Simulation summary

compound & symmetry & method & remark & total magnetic moment per formula unit [μB] \\
\hline
Ba2PdSn & P2_1/m, No. 11 & r²SCAN & - & 0.00 \\
MgTiF6 & R-3, No. 148 & r²SCAN & - & 0.00 \\
NbNi2Be3 & R3m, No. 160 & r²SCAN & - & 0.95 \\
LuBi3O6 & R-3 & HSE & - & 0.00 \\
Fe3Ni & P4_2/mmc, No. 131 & r²SCAN & - & 9.3 \\
K3Mg2PbBi3 & P2/c & r2SCAN+rVV10 & - & 0.00 \\
K3Li2Ag4Sb3S12 & I-4, No. 82 & r2SCAN+rVV10 & - & 0.00 \\
GaSbO4 & P2/c, No. 13 & r²SCAN & - & 0.00 \\
CuAmOTe & P4/nmm & r²SCAN & - & 6.07 \\
CrFeCoSi & F-43m, No. 216 & r2SCAN-L & doubtful & 2.97 \\
TlPu2I6 & P-31m, No. 162 & r2SCAN+rVV10 & - & 11.00 \\
Sr2NiNbO6 & I4/m & r²SCAN & the magnetic order is undecided & 0.00 \\
CaCuICl2 & P-3m1, No. 164 & r2SCAN+rVV10 & - & 0.00 \\
NdOAt & P4/nmm, No. 129 & rVV10 & another spin order may be lower & 3.0 \\
Fe3CoPdNi & P4mm, No. 99 & GGA-PBEsol & another spin order may be lower & 11.05 \\
LiNiIrF6 & P42nm & r2SCAN+U & - & 0.00 \\